Simulation summary

Crystal, Space group, Functional, Remark, Result
rhombohedral GaVC₂, R3m, PBEsol, -, unit-cell volume (hexagonal axes) 145.0 Å³; number of formula units Z 3; volume per atom 12.08 Å³
Ba4SrSn5O15, R-3m, r²SCAN, -, unit-cell volume (hexagonal axes) 1047 Å³; number of formula units Z 3
VMo7PdAu3, C2/m, r²SCAN, -, unit-cell volume 758.4 Å³; number of atoms in the cell 48
monoclinic HfMoSn₂S₈, C2/m, PET-OMat-S (machine-learned potential), -, unit-cell volume 569.7 Å³; number of formula units Z 2
tetragonal Cs₂SeI₂Br₄, I4/mmm, r²SCAN+rVV10, -, unit-cell volume (18 atoms) 658.6 Å³
triclinic In₆AlGaSe₆S₂, P1, rev-vdW-DF2, -, unit-cell volume 444.8 Å³; number of formula units Z 1
In2GaN3, I-4m2, PET-MAD-S 1.6 (machine-learned potential), -, unit-cell volume 168.9 Å³; number of atoms in the cell 12; volume per atom 14.08 Å³
tetragonal strontium aluminum niobate (Sr₂AlNbO₆), P4/mmm, r²SCAN, -, unit-cell volume 120.5 Å³; number of atoms in the cell 10
rhombohedral TiTaAgC, R3m, r²SCAN, -, unit-cell volume (hexagonal axes) 174.3 Å³; number of formula units Z 3
monoclinic Zn₅Ni₂₄VO₃₀, C2/m, r²SCAN+U, -, unit-cell volume 1115 Å³; number of atoms in the cell 120; volume per atom 9.290 Å³
trigonal Li₂Fe₃ScTe₆, P3̄1m, r²SCAN, -, unit-cell volume 282.6 Å³; number of atoms in the cell 12
C2H6Hg, P21/c, PET-MAD-S 1.6+D3(BJ) (machine-learned potential), doubtful: it relaxed to a cell whose proportions differ from the given one's by over 8%, unit-cell volume 192.0 Å³; number of atoms in the cell 18; volume per atom 10.67 Å³
trigonal Ag₇Au₁₁In₂, P3̄m1, r²SCAN, -, unit-cell volume (20 atoms) 355.4 Å³
monoclinic Mg₄CdBeS₆, P2/m, MACE-MPA-0 (machine-learned potential), -, unit-cell volume (12 atoms) 215.2 Å³
cubic hafnium(IV) oxide, -, AM05+SOC, -, unit-cell volume 126.5 Å³; number of atoms in the cell 12
tetragonal BaSrHfZrO₆, P4/nmm, r²SCAN+D3(BJ)-ATM, -, unit-cell volume 286.9 Å³; number of atoms in the cell 20